DFT results

crystal  space group  theory  result
Zr₃RuPd₂Al₃  P6̄2m  optB88-vdW  unit cell volume (9 atoms) 159.6 Å³
BaLuTe2  R-3m  MACE-MPA-0 (machine-learned potential)  unit cell volume (hexagonal axes, Z = 3) 415.2 Å³
Mo₄ZrN₄  I4/m  hybrid DFT (HSE06)  unit cell volume (Z = 2) 196.0 Å³; volume per atom 10.89 Å³
TiTa₂CN₂  P3̄m1  DFT (r2SCAN)  unit cell volume (Z = 1) 62.72 Å³